r2SCAN meta-GGA run on Ba20Ta8O39 in #5 finished: formation enthalpy = -3.14 eV atom⁻¹